K2TlPBr6 (R-3); rSCAN (remark: doubtful: it includes the strain energy of another functional's geometry); formation energy: -1.17 eV per atom